{"compound": "Na2CePaS4", "space_group": "P2/m, monoclinic", "method": "DFT-r2SCAN", "density of electronic states at ε_F [per eV per atom]": 0.32}
{"compound": "La2GaAl", "space_group": "P4/mmm, tetragonal", "method": "DFT-r2SCAN", "density of electronic states at ε_F [per eV per atom]": 0.34}
{"compound": "V4Cr3Rh", "space_group": "P4/mmm, tetragonal", "method": "DFT-r2SCAN", "density of electronic states at ε_F [per eV per atom]": 0.43}
{"compound": "Ti4AgIn5", "space_group": "P4/mmm, tetragonal", "method": "DFT-r2SCAN", "density of electronic states at ε_F [per eV per atom]": 0.58}
{"compound": "Zr6CuAl", "space_group": "I4/mmm, tetragonal", "method": "DFT-r2SCAN", "density of electronic states at ε_F [per eV per atom]": 0.99}
{"compound": "Pt2SbS4", "space_group": "I4_1/a, tetragonal", "method": "DFT-r2SCAN", "density of electronic states at ε_F [per eV per atom]": 0.32}
{"compound": "La2Ir7Al12", "space_group": "P-6, hexagonal", "method": "DFT-r2SCAN", "density of electronic states at ε_F [per eV per atom]": 0.20}
{"compound": "FeCu5Au6", "space_group": "Immm", "method": "DFT-r2SCAN", "density of electronic states at ε_F [per eV per atom]": 0.32}